1. Cs2HfIBr5 (I4mm): r2SCAN+rVV10 occupied Br 4p band center relative to the valence band maximum -1.88 eV
2. AlRh₇ (Fm3̄m), -0.75% (001) biaxial strain: r²SCAN atomic volume 13.6 Å³/atom
3. CdCa₂BaBr₈ (P2/m): r2SCAN+rVV10 shifted to the HSE06 gap long-wavelength index of refraction 1.81, high-frequency relative permittivity 3.29, refractive index at a wavelength of 589 nm 1.85, optical anisotropy Δn in the long-wavelength limit 0.024, birefringence (λ = 589 nm) 0.024, V_d 30
4. In₃LiAs₂Te₂ (P4̄m2): PET-OMat-S (machine-learned potential) lowest optical-branch frequency at the BZ center (negative for an imaginary mode) 37.32 cm^-1
5. La2Ni2In (P4/mbm), (201) surface, ending in Ni over La: r²SCAN half the trace of the surface stress tensor (tensile positive) 1.0 N/m
6. CsCN3O6 (P21/c): r²SCAN E_hull 473 meV atom⁻¹, cohesive energy per atom 4.02 eV/atom, mass per unit volume 2.92 g/cm³
7. C₂H₆N₄NaO₄P (C2/c): HSE06 calculated band-gap energy 6.47 eV
8. ZnRh₅Mg₂B₂ (P4/mbm): r2SCAN+DMFT at 600 K with a fixed double counting magnetic-ion share of the DMFT DOS at the gap edge where that share is smaller (0 if gapless or if a wide band sets the gap) 0.00 %
9. Co₂BaSi₂O₇ (C2/c): r2SCAN+U d ln M/d ln V 0.02, bulk modulus 62.7 GPa
10. SnAgON (Pmc2₁): HSE06 calculated band-gap energy 1.14 eV
11. matlockite-type barium fluoroiodide (P4/nmm): r2SCAN+rVV10 electric field gradient V_zz at Ba 6.81 ×10²¹ V/m², Ba-site field-gradient asymmetry parameter 0.00, magnitude of e²qQ/h at the Ba site 38.9 MHz, highest nuclear quadrupole resonance frequency of barium 19.4 MHz, electric field gradient V_zz at I -0.60 ×10²¹ V/m², I-site field-gradient asymmetry parameter 0.00
12. Sn₂Se₃Te (Pm), free-standing 2D crystal, number of layers: 2: r2SCAN+D3(BJ)-ATM+SOC (remark: doubtful) conduction band minimum below the vacuum level 5.64 eV